At the DFT-r2SCAN level, trigonal SnSi5 (P3m1, No. 156) shows a unit cell volume of 133.9 Å³ and a number of formula units Z of 1.
According to DFT-r2SCAN, tetragonal Sc5AsSe4 (I4/m, No. 87) has a unit cell volume of 408.4 Å³ and a number of atoms in the cell of 20.
According to MACE-MPA-0 (machine-learned potential), fcc titanium has a unit cell volume of 69.56 Å³ and a number of atoms in the cell of 4.
According to r2SCAN+rVV10, hexagonal Ba3ScTe5 (P6_3/mcm, No. 193) has a unit cell volume of 617.0 Å³ and a number of atoms in the cell of 18.
At the r2SCAN+rVV10 level, cubic NaLi2Sb (Fm-3m, No. 225) shows a unit cell volume of 311.7 Å³, a number of formula units Z of 4 and a volume per atom of 19.48 Å³.
According to DFT-r2SCAN, Li6Sn2O7 (C2/c) has a unit cell volume of 599.4 Å³, a number of atoms in the cell of 60 and a volume per atom of 9.990 Å³.
According to DFT-r2SCAN, L12 Pt3Sn has a unit cell volume of 65.28 Å³ and a number of formula units Z of 1.
According to PET-OMat-S (machine-learned potential), tetragonal ScHfGa6 (P4/mmm, No. 123) has a unit cell volume (8 atoms) of 139.7 Å³.
According to DFT-r2SCAN, tetragonal Os2O5Cl2 (I4/mmm, No. 139) has a unit cell volume of 304.4 Å³, a number of formula units Z of 2 and a volume per atom of 16.91 Å³.
According to DFT-HSE06, Ag2CdGeS4 (I-42m) has a unit cell volume (Z = 2) of 371.7 Å³.
At the GFN1-xTB (tight binding) level, monoclinic Ga4Al4NP7 (Cm, No. 8) shows a unit cell volume (32 atoms) of 664.5 Å³.
At the DFT-r2SCAN level, monoclinic LaYCu2S2Te2 (Pc, No. 7) shows a unit cell volume of 364.3 Å³ and a number of atoms in the cell of 16.
According to rev-vdW-DF2, tetragonal CsBa2F5 (I4/mmm, No. 139) has a unit cell volume (16 atoms) of 348.7 Å³ and a volume per atom of 21.80 Å³.
According to DFT-r2SCAN, monoclinic Nb2Au2Hg7Pb5S4 (Pm, No. 6) has a unit cell volume of 981.2 Å³ and a number of formula units Z of 2.
At the DFT-HSE06 level, orthorhombic Rb4AuBr3 (Cmmm, No. 65) shows a unit cell volume of 691.5 Å³, a number of formula units Z of 2 and a volume per atom of 43.22 Å³.
At the r2SCAN+U level, triclinic Ba2YMoO6 (P-1, No. 2) shows a unit cell volume (10 atoms) of 148.8 Å³ and a volume per atom of 14.88 Å³.
At the DFT-HSE06 level, orthorhombic HfTi2PtAu2Al3 (Amm2, No. 38) shows a unit cell volume (Z = 2) of 304.8 Å³.
According to DFT-r2SCAN, Hf2FeCu (Fm-3m) has a unit cell volume of 259.9 Å³ and a number of formula units Z of 4.
At the DFT-r2SCAN level, La3Cu2Ge4 (C2/m) shows a unit cell volume of 404.3 Å³ and a number of atoms in the cell of 18.
According to PET-OMat-S (machine-learned potential), cubic SrCd5 (F-43m, No. 216) has a unit cell volume of 635.7 Å³ and a number of atoms in the cell of 24.
At the DFT-r2SCAN level, trigonal NaLi2Sc3F12 (P3, No. 143) shows a unit cell volume (18 atoms) of 177.7 Å³.
According to DFT-r2SCAN, tetragonal Os3Al2Ge3 (P-4n2, No. 118) has a unit cell volume of 476.5 Å³ and a number of formula units Z of 4.
According to DFT-r2SCAN, monoclinic Li2ScInS4 (P2/m, No. 10) has a unit cell volume of 147.3 Å³ and a number of formula units Z of 1.
At the r2SCANh level, trigonal BiGa15N16 (P3m1, No. 156) shows a unit cell volume (32 atoms) of 376.0 Å³.